DFT results

compound, symmetry, case, theory, remark, result
CuAu-ordered InAlAs2, P-4m2, interstitial Al, HSE06 hybrid DFT, further charges may be stable, charge-state transition level (3+/2+) referenced to the VBM 0.75 eV; charge-state transition level (3+/2+) under the CBM 0.78 eV; charge-state transition level (1+/0) referenced to the VBM 1.53 eV; charge-state transition level (1+/0) under the CBM 0.00 eV
CrSeBr, Pmmn, -, r²SCAN+rVV10, -, calculated density 4.94 g/cm^3; E_compound − E_competing phases 9 meV atom⁻¹; cohesive energy per atom 3.59 eV atom⁻¹